AlGaP2 (aluminum gallium phosphide) in P-4m2
functional: MS2
unit-cell volume: 82.44 Å³
number of formula units Z: 1
volume per atom: 20.61 Å³

GaRuO4 (gallium ruthenium oxide) in P-421m
functional: HSE06
unit cell volume: 123.0 Å³
number of atoms in the cell: 12

orthorhombic CaZrO3 in Pnma
functional: r2SCAN
volume of the unit cell (20 atoms): 258.0 Å³

Cs3Nb2Cl9 in P63/mmc
functional: r²SCAN+rVV10
unit cell volume: 809.2 Å³
number of atoms in the cell: 28
volume per atom: 28.90 Å³

SnTeHBr in R3m
functional: r²SCAN+D3(BJ)
unit-cell volume (hexagonal axes): 279.2 Å³
number of atoms in the cell: 12

ZrTe in P-6m2
functional: r²SCAN+SOC
conventional cell volume: 48.52 Å³
number of formula units Z: 1

LaZrNO2 in Imma
functional: MACE-MPA-0+D3(BJ) (machine-learned potential)
volume of the conventional unit cell: 282.9 Å³
number of formula units Z: 4

nickel
functional: r2SCAN
conventional cell volume: 42.08 Å³
number of atoms in the cell: 4
volume per atom: 10.52 Å³

GdBi17Sb6TeSe35 in Pm
functional: r²SCAN+rVV10
conventional cell volume (Z = 1): 1765 Å³

HoNi4As2 (holmium nickel arsenide) in P42/mnm
functional: r2SCAN
cell volume V: 192.4 Å³
number of atoms in the cell: 14

intermetallic Nb2Ru5Ni in Pmmm
functional: PET-OMat-S (machine-learned potential)
cell volume V (8 atoms): 115.5 Å³
volume per atom: 14.44 Å³

V3RhC (vanadium rhodium carbide) in C2/m
functional: r2SCAN
volume of the unit cell: 241.0 Å³
number of formula units Z: 4

Pb2SrIrO6 in Fm-3m
functional: PBEsol
unit cell volume (40 atoms): 599.0 Å³

hexagonal boron nitride
functional: rev-vdW-DF2
unit cell volume (4 atoms): 35.72 Å³

Mg2Sc2Pt4B (magnesium scandium platinum boride) in I4/mmm
functional: r2SCAN
volume of the unit cell: 291.2 Å³
number of formula units Z: 2
volume per atom: 16.18 Å³

intermetallic DyScRhAg in F-43m
functional: PBEsol
volume of the conventional unit cell: 308.5 Å³
number of atoms in the cell: 16